{"compound": "MoPt2Al", "space_group": "P4/mmm", "method": "MACE-MPA-0 (machine-learned potential)", "incompressibility [GPa]": 226}
{"compound": "Ti2NbO6", "space_group": "P-31m", "method": "r2SCAN+U shifted to the HSE06 gap", "calculated absorption onset relative to the band gap [eV]": 0.06, "lowest photon energy with direct absorption coefficient α_dir ≥ 10 μm⁻¹ [eV]": 1.40, "optical absorption coefficient for vertical transitions at a wavelength of 589 nm [per μm]": 16, "ideal PCE at 0.5 μm absorber thickness (direct transitions only) [%]": 30.6}
{"compound": "potassium hexafluorogallate (K3GaF6)", "space_group": "No. 148", "method": "HSE06", "calculated band gap [eV]": 8.45}
{"compound": "CaAg5In", "space_group": "I-4m2", "method": "r2SCAN", "atomic volume [A^3/atom]": 20.2}
{"compound": "MgNiCo3O8", "space_group": "No. 166", "method": "r2SCAN+U", "saturation magnetic polarisation J_s [T]": 0.086}
{"compound": "Li4Pt3Si", "space_group": "R32", "method": "r2SCAN", "volume-normalized absorption cross section of a small nanosphere in water (400–700 nm) [μm²/μm³]": 18, "volume-normalized absorption cross section of a small nanosphere in water (700–1350 nm) [μm²/μm³]": 6.5}
{"compound": "BaZnO2", "space_group": "Cmcm", "system": "electrons", "method": "HSE06 with spin–orbit coupling", "thermoelectric power (TEP) at 600 K with doping of 1e+18 per cubic centimetre [μV K⁻¹]": -449, "thermoelectric power (TEP) at 600 K with doping of 1e+19 per cubic centimetre [μV K⁻¹]": -256, "thermoelectric power (TEP) at 600 K with doping of 1e+20 per cubic centimetre [μV K⁻¹]": -97}
{"compound": "YbMn2Ge2", "space_group": "No. 139", "method": "r2SCAN", "CIELAB lightness L*": 77, "CIELAB a*": -6, "CIELAB b*": 5, "C*_ab": 8}
{"compound": "TlMnPuCl6", "space_group": "No. 163", "method": "r2SCAN+U+rVV10 shifted to the HSE06 gap", "lowest photon energy with direct absorption coefficient α_dir ≥ 1 μm⁻¹ [eV]": 3.94, "calculated absorption onset relative to the band gap [eV]": 0.37, "lowest photon energy with direct absorption coefficient α_dir ≥ 10 μm⁻¹ [eV]": 6.31, "optical absorption coefficient for vertical transitions at a wavelength of 589 nm [per μm]": 0.00, "ideal PCE at 0.5 μm absorber thickness (direct transitions only) [%]": 0.2}
{"compound": "Ti4Os5Al", "space_group": "No. 123", "method": "r2SCAN", "shear modulus μ [GPa]": 140, "Young's modulus [GPa]": 357}
{"compound": "Ag2CuZn", "space_group": "No. 99", "method": "PET-MAD-S 1.6 (machine-learned potential)", "lowest Γ-point phonon frequency excluding acoustic modes (imaginary reported as negative) [cm-1]": 88.79}
{"compound": "BaScPd2Ga2 (10-11) surface", "space_group": "No. 164", "system": "terminated by Pd over BaGa2", "method": "r2SCAN", "work function Φ [eV]": 3.27}
{"compound": "Li2Sc3AsS4", "space_group": "No. 166", "method": "the RPA on formation and cohesion (on r2SCAN's orbitals)", "RPA cohesive energy [eV per atom]": 4.67}
{"compound": "Ag2HgSI2", "space_group": "No. 36", "method": "r2SCAN+rVV10", "m_e* [m0]": 0.28}
{"compound": "melt-quenched amorphous Ge24Te11Se65", "method": "r2SCAN+rVV10", "remark": "a learned potential made the glass; this method failed its lab check; its conductivities tend to be low", "Allen–Feldman thermal conductivity κ_AF at T = 600 K [W/m-K]": 0.129}
{"compound": "ScIn3Al3N7", "space_group": "No. 8", "method": "PBEsol", "hole effective mass (harmonic mean over directions) [m0]": 0.939}
{"compound": "RhZr2Te6", "space_group": "No. 164", "method": "r2SCAN", "incompressibility [GPa]": 26}
{"compound": "ZrPbO4", "space_group": "No. 119", "method": "PBEsol", "incompressibility [GPa]": 150}
{"compound": "RuSn6Bi2", "space_group": "No. 189", "method": "r2SCAN+rVV10", "n(Ru 4d) per atom summed over filled states": 7.6, "E_F-referenced center of mass of the occupied Ru 4d partial DOS [eV]": -2.25, "n(Sn 5s) per atom summed over filled states": 1.6, "E_F-referenced center of mass of the occupied Sn 5s partial DOS [eV]": -6.67, "n(Sn 5p) per atom summed over filled states": 2.3, "E_F-referenced center of mass of the occupied Sn 5p partial DOS [eV]": -3.24}
{"compound": "MgMnCrS4", "space_group": "C2/c", "method": "HSE06", "high-frequency dielectric constant ε_∞": 7.79, "index of refraction": 2.79, "refractive index anisotropy (Δn)": 0.156, "normal-incidence reflectance below the band gap": 0.223, "electronic polarizability [Å³ per formula unit]": 22.1}
{"compound": "Ba4Ga3Si5", "space_group": "No. 156", "method": "MS-B86bl", "average DOS within approximately ±0.4 eV of the Fermi level [states/eV per atom]": 0.401, "mixing energy relative to BaSi2 and BaGa2 in the P-3m1 structure [meV atom⁻¹]": -17.70}
{"compound": "InGaN2", "space_group": "I-42d", "method": "r2SCAN+rVV10", "heat of formation [eV per atom]": -0.40}
{"compound": "CsCl-type iron rhodium", "method": "PBEsol", "average transport spin polarization P (phonon scattering only) [%]": 93, "largest phonon-limited transport spin polarisation along any direction [%]": 93, "magnitude of the mean phonon-limited current spin polarization [%]": 93, "phonon-limited resistivity along the most conductive direction at 300 K [μΩ cm]": 3.41}
{"compound": "MoPt2", "space_group": "I4/mmm", "method": "MACE-MPA-0 (machine-learned potential)", "lowest Γ-point phonon frequency excluding acoustic modes (imaginary reported as negative) [cm-1]": 96.31}